DFT results

Calculations on Li₄Zr₂Br₉Cl₃ (P1) with HSE06 yield a calculated band gap of 3.95 eV.
With HSE06, we obtain for CsPbF3 (P63/mmc) a calculated band gap of 4.85 eV.
With PBEsol, we obtain for Li₂RhGa (F-43m) (on the lattice of Li2AuGa) a calculated band gap of 0.00 eV.
Calculations on NaScSe₂ (Fd-3m) with PBE yield a calculated band gap of 1.23 eV.